First-principles data

PBE0 gives the C_O–F_i pair in monoclinic HfO2 (P2_1/c, #14) (remark: C_O–F_i(+4) can rearrange into a lower defect; C_O–F_i(+3) can rearrange into a lower defect; C_O–F_i can rearrange into a lower defect) an E(4+/3+) - E_VBM of 2.23 eV. r2SCAN predicts that InTaO3 (Fd-3m, #227) has a mass per unit volume of 7.71 g cm⁻³, a ΔE vs. competing phases of 58 meV atom⁻¹, an E_coh per atom of 6.21 eV per atom and a N(E_F) of 0.05 per eV per atom. HSE06 gives interstitial Tm in LaTmO3 (Pnma) (remark: 4f levels left out) an E(3+/2+) - E_VBM of 4.61 eV, an E_CBM - E(3+/2+) of 1.84 eV, an E(2+/+) - E_VBM of 4.96 eV, an E_CBM - E(2+/+) of 1.49 eV, an E(+/0) - E_VBM of 5.05 eV and an E_CBM - E(+/0) of 1.40 eV. r2SCAN predicts that Zr2TaNi (P4/mmm) has a reflectance (λ = 450 nm) of 56 %, a reflectance (λ = 550 nm) of 66 %, a reflectance (λ = 633 nm) of 69 % and a reflectance (λ = 650 nm) of 68 %. r2SCAN gives CsCl-type PrMg an imaginary part of the interband dielectric function at 3 eV of 9.8 and an imaginary part of the interband dielectric function at 5 eV of 6.4. r2SCAN gives La6Ni4RuAl3Sn (P-6m2) a width of the photon-energy range with hyperbolic dispersion of 0.00 eV and an average interband dielectric loss factor ε″ over the 800–2500 nm band of 39. PET-OMat-S (machine-learned potential) predicts that Ag2HgGeTe4 (I-42m) has a softest optical mode frequency at q = 0 (negative if unstable) of 24.32 cm⁻¹. optB88-vdW predicts that I_S in HfSnS2Te2 (P-3m1, #164) (1-in-8 replacement) (remark: doubtful: it includes the strain energy of another functional's geometry) has an energy of substitution of 0.15 eV. r²SCAN+U predicts that EuSnS2 (P2_1/c, #14) has a mean atomic spin moment of europium including its induced spin density of 6.98 μB. rSCAN predicts that TiCoSi (P-62m, #189) has a DOS near E_F (about ±0.2 eV) of 0.659 states/eV per atom. r2SCAN gives Tl3Al2(PO4)3 (Pnma) a ΔH_f of -2.40 eV per atom. r²SCAN+U predicts that CoSc2IrO8 (Cmmm, #65) (300 K) has a phonon frequency below which 50% of the heat is carried for a grain size of 100 nm of 97 cm⁻¹ and a phonon frequency below which 90% of the heat is carried for a grain size of 100 nm of 284 cm⁻¹. r²SCAN+U gives Rb2VO(P2O7) (P212121) a mean atomic spin moment of vanadium including its induced spin density of 1 μB. r²SCAN+D3(BJ) gives a sheet of PoSbBr (P3m1) (1 layer) a cleavage energy E_cl of 0.39 J/m^2. r2SCAN gives Na7PaS6 (R3) a formation energy relative to the convex hull of 51 meV atom⁻¹, an E_coh per atom of 3.73 eV per atom, a mass per unit volume of 2.86 g cm⁻³ and a formation energy per atom including spin-orbit coupling of -1.472 eV per atom. PBE predicts that CoFe2O4 (Imma, #74) has a lattice parameter a of 5.938 Å, a b of 5.839 Å and a lattice constant c of 8.379 Å. r2SCAN gives Sc2Pd4InSn (R-3m, #166) a Sc 3d PDOS per atom integrated over occupied states of 1.7, a DOS-weighted average of E − E_F over occupied Sc 3d states of -2.61 eV, a Pd 4d PDOS per atom integrated over occupied states of 9.3, a DOS-weighted average of E − E_F over occupied Pd 4d states of -3.47 eV, an In 5s PDOS per atom integrated over occupied states of 1.2 and a DOS-weighted average of E − E_F over occupied In 5s states of -6.38 eV. r2SCAN gives Ba2Zn3Ge (Fmmm, #69) an imaginary part of the interband dielectric function at 0.5 eV of 52, an imaginary part of the interband dielectric function at 0.75 eV of 52, an imaginary part of the interband dielectric function at 1 eV of 29, an imaginary part of the interband dielectric function at 1.25 eV of 25, an imaginary part of the interband dielectric function at 1.5 eV of 18 and an imaginary part of the interband dielectric function at 2 eV of 11. r2SCAN predicts that AgAu2Zn4 (R-3m, #166) has a G-modulus of 23.6 GPa, an elastic modulus of 65.9 GPa, a Poisson ratio of 0.40, a mass per unit volume of 10.9 g cm⁻³, a hydrostatic bulk modulus of 107 GPa and an A_U of 1.0. HSE06 gives Ga3AsTe2Se (Cm, #8) an optical dielectric constant of 8.95, an optical refractive index of 2.99, a birefringence Δn of 0.083, a normal-incidence reflectance below the band gap of 0.249 and an electronic dipole polarizability of 32.9 Å³ per formula unit. PBEsol gives Tl3AsSe3 (R3m, #160) (under uniaxial strain of +0.75% in the [1-100] direction) a lattice parameter a of 9.839 Å, a lattice constant c of 7.021 Å, a mass per unit volume of 7.860 g cm⁻³, an average nearest-neighbour interatomic distance of 2.718 Å, a shortest Se–neighbor distance in the first coordination shell of 2.415 Å and a maximum first-shell Se–neighbour separation r_max of 2.416 Å. Experimentally, unstrained Tl3AsSe3 (R3m) has a = 9.87, c = 7.094 Å (single crystal) and a density of 7.7 g/cm³. r2SCAN gives CaRhIr2B2 (Cmmm, #65) a C11 of 415 GPa, a C12 of 148 GPa, a C13 of 131 GPa, a C22 of 392 GPa, a C23 of 122 GPa and a C33 of 478 GPa. r2SCAN gives alpha-BaCu2S2 a vib. free energy (50 K) of 27 meV atom⁻¹, a vib. free energy (100 K) of 23 meV atom⁻¹, a vib. free energy (200 K) of 1 meV atom⁻¹, a vib. free energy (298 K) of -33 meV atom⁻¹, a vib. free energy (600 K) of -177 meV atom⁻¹ and a vib. free energy (1000 K) of -429 meV atom⁻¹. r²SCAN+rVV10 gives UH4I5 (I4, #79) a magnetization M of 0.00 μ_B/atom.